At the PW91 level, AgPb3 in #221 (remark: doubtful: it includes the strain energy of another functional's geometry) shows an energy of mixing from Pb and Ag in the Fm-3m structure of 86.85 meV/atom.